Simulation summary

Formula & Theory & Specific interface energy γ_i [J m⁻²] \\
\hline
Cr3Si/Ga2AsP(001) interface & r²SCAN & 2.18 \\
PtSi on Si(001), with segregated Hf & r²SCAN & 0.47 \\
PtTe/AlGaN2(000-1) interface & r²SCAN & 1.40 \\
Zr3Si2 on 3C-SiC(001) & r²SCAN & 1.65 \\
V3Rh/GaN(0001) interface & r²SCAN & 0.89 \\
ErAs/AlN(0001) interface & r²SCAN & 1.67 \\
Cd/AlGaSb2(110) interface & r²SCAN & 0.47 \\
NbB on CdZnTe2(001) & r²SCAN & 1.53 \\
ScP on AlAs(001) & r²SCAN & 0.98 \\
Bi/6H-SiC(0001) interface & r²SCAN & 1.85 \\
Zn/GaN(10-10) interface & r²SCAN & 1.20 \\
Mg2Er on ZnO(0001) & r²SCAN & -7.55 \\
CaSi/InAlAs2(001) interface & r²SCAN & -0.37 \\
PdGa/F-terminated diamond(110) interface & r²SCAN & -3.39 \\
HfW2 on SiGe(110) & r²SCAN & 0.39 \\
Ru2B3/β-Ga2O3(-201) interface & r²SCAN & 0.45 \\
HfZn2 on diamond(001) & r²SCAN & 3.12 \\
PtSi/AlN(0001) interface & r²SCAN & 1.47 \\
ScGa2/diamond(001) interface & r²SCAN & 3.50 \\
TaGe2 on Si(111) & r²SCAN & 1.23 \\
V2AlC on 6H-SiC(000-1) & r²SCAN & 0.39 \\
TiCr2/ZnSe(110) interface & r²SCAN & 0.72 \\
NbPd3/AlAs(001) interface & r²SCAN & 0.40 \\
Al on Ge(111) & r²SCAN & 0.821 \\
NbZn3 on GaN(0001) & r²SCAN & 1.11 \\
Lu/BAs(110) interface & r²SCAN & -2.27 \\
NiAs2/H-terminated diamond(001) interface & r²SCAN & 1.14 \\
Sc/ZnS(001) interface & r²SCAN & -3.06 \\
ScCu/Ge(110) interface & r²SCAN & -1.27 \\
La2Ni3/InGaP2(001) interface & r²SCAN & -2.22 \\
NiSi/GaAs(110) interface & r²SCAN & 1.26 \\
TiAl2/diamond(001) interface & r²SCAN & 3.41 \\